First-principles data

KSe$_3$Br [R3m, #160] was studied in PBEsol+D3(BJ) (remark: doubtful), where its electron band mass equals 1.11 m0. Within DFT (PBE), potassium aurate [P2$_1$/c, #14] is found to have an electron band mass of 0.96 m0. Within GFN1-xTB (tight binding), zinc-blende BP [F-43m] (+1.2% biaxial strain in the (001) plane) is found to have an electron band mass of 0.54 m0. As measured, unstrained BP (zincblende, F-43m) has an electron mass of 0.67 m_e (300 K). AlGaInP$_3$ [P3m1, #156] was studied in DFT (PBEsol), where its electron band mass equals 0.13 m0. wurtzite boron nitride was studied in DFT (PBEsol), where its electron band mass equals 0.41 m0. SnCs$_2$Br$_4$Cl$_2$ [I4/mmm, #139] was studied in DFT-LDA, where its electron band mass equals 0.42 m0. HfSiC$_2$ [R3m, #160] ((0001)-plane biaxial strain: +2.4%) was studied in SCAN (remark: doubtful), where its electron band mass equals 0.52 m0. PdHfSi [F$\bar{4}$3m, #216] was studied in DFT (PBEsol), where its electron band mass equals 0.65 m0. zinc-blende silicon carbide (at a pressure of 3 GPa) was studied in DFT (PBE), where its electron band mass equals 0.29 m0. Experimentally, SiC (zincblende, F-43m) at ambient pressure has an electron mass of 0.31 m_e. CdHg$_2$Se$_2$I$_2$ [P$\bar{4}$m2, #115] was studied in r2SCAN+rVV10, where its electron band mass equals 0.13 m0. ordered Mg$_{0.5}$Zn$_{0.5}$O [P3m1, #156] (under uniaxial strain of +4.5% in the [0001] direction, other dimensions fixed) was studied in DFT (PBEsol), where its electron band mass equals 0.24 m0. zinc-blende ZnS [F$\bar{4}$3m, #216] (at a pressure of 3 GPa) was studied in WC, where its electron band mass equals 0.17 m0. Measurements on ZnS (zincblende, F-43m) at ambient pressure find an electron mass of 0.34 m_e (average mass at zone centre). B1 strontium telluride ((110)-plane biaxial strain: +2.4%) was studied in DFT (PBE) (remark: doubtful), where its electron band mass equals 0.37 m0. AgCsF$_2$ [R$\bar{3}$m, #166] was studied in r2SCAN+D3(BJ), where its electron band mass equals 0.48 m0. Within r2SCAN meta-GGA, calcite (calcium carbonate) (+3% [0001] uniaxial strain) (remark: doubtful) is found to have an electron band mass of 1.77 m0. scandium aluminate [R32, #155] was studied in DFT (PBEsol) (remark: doubtful), where its electron band mass equals 1.82 m0. Within r2SCAN meta-GGA, TiSiC2 [P-4m2] is found to have an electron band mass of 0.47 m0. Au2S [Pn-3m] was studied in DFT (PBEsol), where its electron band mass equals 0.19 m0. rock-salt barium telluride ((001) in-plane biaxial strain of +2%, no out-of-plane cell relaxation) was studied in WC (remark: doubtful), where its electron band mass equals 0.36 m0. Within r2SCAN+D4, Ge$_2$TeI$_2$ [P$\bar{3}$m1, #164] is found to have an electron band mass of 0.79 m0. Within r2SCAN+rVV10, V$_2$ThHgO$_8$ [I$\bar{4}$m2, #119] is found to have an electron band mass of 1.56 m0. Within r2SCAN meta-GGA, AlGa$_2$N$_3$ [P3m1, #156] ((0001) in-plane biaxial strain of +3%, no out-of-plane cell relaxation) is found to have an electron band mass of 0.19 m0. ordered Ge$_{0.5}$Si$_{0.5}$C [P$\bar{6}$m2, #187] (under uniaxial strain of -3% in the [1$\bar{1}$00] direction, other dimensions fixed) was studied in DFT-LDA, where its electron band mass equals 0.38 m0. TiAl$_2$BaO$_6$ [R32, #155] was studied in vdW-DF, where its electron band mass equals 1.09 m0. Within DFT (PBEsol), Ca4Se3S [Pm-3m] is found to have an electron band mass of 0.38 m0. Within r2SCAN meta-GGA, a 2D slab of chromium(III) oxychloride [Pmmn, #59] (2-layer-thick film) is found to have an electron band mass of 1.16 m0. CaCuP [P63/mmc] was studied in r2SCAN meta-GGA, where its electron band mass equals 0.81 m0. Within HSE06 with spin-orbit coupling where it matters, AgLi$_4$Cl$_5$ [I4/mmm, #139] (carriers: both) is found to have an electron band mass of 0.55 m0. Within DFT-LDA, WZrO$_5$ [I4mm, #107] is found to have an electron band mass of 0.41 m0. Within revTPSS, zinc-blende cadmium sulphide is found to have an electron band mass of 0.13 m0. When CdS (phase not stated) is measured, the electron mass is 0.21 m_e (weighted average over directions). Zn$_2$CaP$_2$ [P$\bar{3}$m1, #164] was studied in LDA (VWN), where its electron band mass equals 0.32 m0. Within DFT (PBEsol), 2H-ScCuO2 [P63/mmc] is found to have an electron band mass of 1.01 m0.